{"formula": "Sr2Hf3S8", "sg": "C2/m", "case": "(100) surface", "xc": "r²SCAN", "VBM depth below vacuum [eV]": 6.76}
{"formula": "Zn6Pt3Ba2", "sg": "P-62m", "case": "(10-10) slab, slab thickness = 13.5 Å", "xc": "HSE06", "density of states N(E) averaged over approximately E_F ± 0.2 eV [states/eV per atom]": 0.353}
{"formula": "CsLa(SO4)2", "sg": "P21/c", "xc": "r²SCAN", "C11 [GPa]": 37.5, "C12 [GPa]": 17.9, "C13 [GPa]": 22.8, "C22 [GPa]": 64.8, "C23 [GPa]": 30.1, "C33 [GPa]": 56.1}
{"formula": "CaRbSbCl6", "sg": "P312", "xc": "r2SCAN+rVV10 shifted to the HSE06 gap", "direct-transition absorption onset at α = 1 × 10⁴ cm⁻¹ [eV]": 4.36, "theoretical onset–gap separation (E_onset − E_gap) [eV]": 0.00, "direct-transition absorption onset at α = 10 × 10⁴ cm⁻¹ [eV]": 4.47, "direct-transition absorption coefficient α(589 nm) [per μm]": 0.00, "photovoltaic efficiency limit of a 0.5 μm film from direct optical transitions [%]": 0.0}
{"formula": "Al2NiW", "sg": "Fm-3m", "case": "point defect Cu(Ni), 1 out of 8", "xc": "r²SCAN", "ΔE_sub [eV]": 0.60}
{"formula": "ZnPt2Cr", "sg": "I4/mmm", "xc": "r²SCAN", "rigidity modulus [GPa]": 90.3, "E-modulus [GPa]": 235, "Poisson's ratio ν": 0.30, "calculated density [g/cm³]": 14.7, "incompressibility K [GPa]": 196, "universal anisotropy index A^U": 0.55}
{"formula": "wolframite-type gallium niobate", "xc": "r²SCAN", "ΔE_f [eV/atom]": -2.57}
{"formula": "AlGa2B3N6", "sg": "P-62m", "xc": "r2SCAN+D3(BJ)", "remark": "doubtful", "hole eff. mass (directional harmonic avg.) [m₀]": 0.694}